Computed values

InAgO (space group Pma2); optB88-vdW; unit-cell volume (12 atoms): 237.5 Å³
Sn₂Sb₂Se₅ (space group Cm); PBEsol; unit-cell volume (Z = 2): 493.5 Å³
SnPb₅SeTe₅ (space group Pm); r2SCAN; unit-cell volume (Z = 1): 404.8 Å³; volume per atom: 33.73 Å³
HgZnSeTe (space group Pmm2); PBEsol+D3(BJ)+U; unit-cell volume: 107.4 Å³; number of formula units Z: 1